θ-Al2O3 (C2/m) was studied in rigid-ion Morse (force field), where its unit-cell volume equals 178.6 Å³, its number of atoms in the cell equals 20 and its volume per atom equals 8.932 Å³.

Ti2Ta6O11 (titanium tantalum oxide) (P-3m1, No. 164) was studied in PBE, where its unit-cell volume (Z = 1) equals 236.7 Å³.